Simulation summary

AlGe2N3 (space group #9) by DFT-r2SCAN -> magnetic moment 0.00 μB/formula unit
MnMg2Cs3F9 (space group #194) by PBE+U (remark: another spin order may be lower) -> magnetic moment per formula unit 5.00 μB